Calculated properties

formula  space group  system  experiment  theory  remark  result
C15 LaAl2  -  Al-site Pb (Pb(Al)), 1 in 32  -  r²SCAN  -  substitutional energy 0.3 eV
hexagonal Zr2FeGa3  P63/mmc  -  -  r²SCAN  -  zirconium 4d density of states at the Fermi energy per eV per zirconium atom 0.82; iron 3d density of states at the Fermi energy per eV per iron atom 0.85; gallium 4s density of states at the Fermi energy per eV per gallium atom 0.016; gallium 4p density of states at the Fermi energy per eV per gallium atom 0.11
rhombohedral Y2CS  R-3m  -  -  r²SCAN  -  Y-projected ⟨ωph⟩ 165 cm-1; C-projected ⟨ωph⟩ 407 cm-1; S-projected ⟨ωph⟩ 246 cm-1
non-crystalline Si0.696C0.109N0.196:H (8 at.% H, 2.535 g/cm3)  -  -  -  r2SCAN+rVV10  a learned potential made the glass  Born effective charge averaged over C atoms -2.90 e; Born effective charge averaged over H atoms -0.51 e; Born effective charge averaged over N atoms -3.19 e; Born effective charge averaged over Si atoms 1.43 e
BaSe2  C2/c  -  density 4.94 g/cm³ (ThC2 type, X-ray diffraction)  r2SCAN+rVV10  -  shear modulus μ 13.0 GPa; Young's modulus E 34.7 GPa; Poisson's coefficient ν 0.34; theoretical density 4.96 g/cc; B 34.6 GPa; universal anisotropy 1.1
HfTaN2  P63/mmc  -  -  G0W0 from r2SCAN  -  G0W0 quasiparticle lifetime of electrons 2 eV above the Fermi level 7.0 fs; electron inelastic mean free path λ at 2 eV in the G0W0 approximation 3.6 nm; electron inelastic mean free path λ at 5 eV in the G0W0 approximation 0.5 nm; quasihole lifetime at 2 eV from one-shot GW 11.7 fs; G0W0 hole inelastic mean free path at 2 eV 5.5 nm
monoclinic LaSbF8  P21/m  -  -  r²SCAN  -  number of electrons in occupied 5d states per La atom 0.9; mean energy of the filled lanthanum 5d states measured from the valence band edge -1.96 eV; number of electrons in occupied 4f states per La atom 0.2; mean energy of the filled lanthanum 4f states measured from the valence band edge -1.04 eV; number of electrons in occupied 5s states per Sb atom 0.6; mean energy of the filled antimony 5s states measured from the valence band edge -7.72 eV
orthorhombic MgB7  Imma  interstitial Mn (Mn(i))  -  r2SCAN, against HSE06's band edges  -  donor ionization energy ΔED from the conduction band edge 0.42 eV; deepest defect level measured from the nearest band edge 0.98 eV
orthorhombic BaYCuS2Te  Cmcm  -  -  SCAN0  -  computed bandgap 2.1 eV
orthorhombic Sr7GeN6  Pbcn  Ge-site Al (Al(Ge))  -  r2SCAN with HSE06 band edges  -  (0/1−) CTL above the VBM 0.61 eV; (0/1−) CTL below the CBM 1.54 eV
monoclinic TmScO2Se  P21/m  -  -  r²SCAN  -  hole mass along the b-axis 0.29 m_e; m* of holes at 12° from the normal to (001) 2.0 m_e; hole eff. mass (12° from a) 10 m_e
trigonal Sr3P6O6N8  P-3  N-site Si (Si(N)), site 6g at 0.03 0.33 0.39  -  r2SCAN with HSE06 band edges  -  emission linewidth at room temperature for hole capture by the -1 charge state 0.64 eV